First-principles data

Crystal & Symmetry & Theory & Result \\
\hline
YNiZn & P-62m & DFT (r2SCAN) & unit cell volume (Z = 3) 158.6 Å³ \\
KNaAl2S4 & P21 & r2SCAN+rVV10 & unit cell volume 368.6 Å³; number of atoms in the cell 16 \\
AlTaO4 (aluminium tantalate) & C2/m & DFT (r2SCAN) & unit cell volume 282.6 Å³; number of atoms in the cell 24 \\
KAuHg & Imma & DFT (r2SCAN) & unit cell volume (12 atoms) 315.4 Å³ \\
HfNi9Sn2 & P4/mmm & DFT (r2SCAN) & unit cell volume (12 atoms) 150.6 Å³ \\
Nb4CN2 & I4/mmm & PET-OMAD-S (machine-learned potential) & unit cell volume (Z = 2) 166.7 Å³ \\
AlIn3As4 & P-43m & DFT-LDA & unit cell volume 207.3 Å³; number of atoms in the cell 8 \\
BaCuBiSe3 & P2_1/m & DFT (PBEsol) & unit cell volume 326.5 Å³; number of formula units Z 2 \\
KAg2Cl3 & Immm & DFT (PBEsol) & unit cell volume 296.1 Å³; number of atoms in the cell 12 \\
Al2AsSb & R3m & DFT (r2SCAN) & unit cell volume (hexagonal axes) 626.9 Å³; number of formula units Z 6 \\
InB2N3 & C2/m & rev-vdW-DF2 & unit cell volume (Z = 4) 248.2 Å³ \\
LaYAg2O2 & Imma & SevenNet-l3i5 (machine-learned potential) & unit cell volume 507.7 Å³; number of atoms in the cell 24; volume per atom 21.15 Å³ \\
Ru4CoAl5 & P4/mmm & r2SCAN+rVV10 & unit cell volume (10 atoms) 128.3 Å³ \\
LiSr2AlSi2 & Ibam & DFT (r2SCAN) & unit cell volume 572.6 Å³; number of formula units Z 4 \\
Fe2Co3Ni3 & P-4m2 & PET-OMat-S (machine-learned potential) & unit cell volume 87.96 Å³; number of formula units Z 1; volume per atom 11.00 Å³ \\
BaHfNb2O8 & P-3m1 & hybrid DFT (HSE06) & unit cell volume 216.1 Å³; number of atoms in the cell 12; volume per atom 18.01 Å³ \\
chalcopyrite GaAlAs2 & I-42d & r2SCAN+rVV10 & unit cell volume 361.9 Å³; number of formula units Z 4 \\
LuPd2Si & Pnma & DFT (r2SCAN) & unit cell volume (16 atoms) 270.0 Å³ \\
V4PdPt & P2/m & PET-OMat-S (machine-learned potential) & unit cell volume (Z = 1) 84.34 Å³ \\
SrCo2Ge2 & I4/mmm & PET-OMat-S (machine-learned potential) & unit cell volume (10 atoms) 179.0 Å³; volume per atom 17.90 Å³ \\
CoSn-type RhPb & - & revPBE+D3 & unit cell volume (6 atoms) 123.5 Å³; volume per atom 20.59 Å³ \\
Pt3PdSe8 & R-3m & rVV10 & unit cell volume (hexagonal axes) 835.5 Å³; number of formula units Z 3; volume per atom 23.21 Å³ \\
Gd2Pd2O5 & P4_2/m & DFT (r2SCAN) & unit cell volume (Z = 2) 230.6 Å³ \\
Cu3Ge5P6 & I-43m & r2SCAN+rVV10 & unit cell volume (Z = 4) 985.6 Å³ \\
Ba2Sr2Ga2TiTeO12 & R-3m & DFT (r2SCAN) & unit cell volume (hexagonal axes, Z = 3) 750.6 Å³ \\
ReO3-type scandium trifluoride & - & DFT (r2SCAN) & unit cell volume (4 atoms) 65.56 Å³ \\
B2 LaMg & Pm-3m & DFT (r2SCAN) & unit cell volume 63.02 Å³; number of atoms in the cell 2; volume per atom 31.51 Å³ \\
CsAuO2 & Cmcm & r2SCAN+rVV10 & unit cell volume 378.6 Å³; number of formula units Z 4 \\
RbPF6 (rubidium hexafluorophosphate) & Pnnm & DFT (PBE) & unit cell volume (16 atoms) 265.8 Å³ \\
CaZn3O4 & Amm2 & DFT (PBEsol) & unit cell volume (Z = 2) 216.3 Å³ \\
Rb2CrBr2Cl2 & Cmce & r2SCAN+U & unit cell volume 879.5 Å³; number of atoms in the cell 28 \\
Cu3FeS4 & P21/m & DFT (PBE) & unit cell volume 276.3 Å³; number of atoms in the cell 16 \\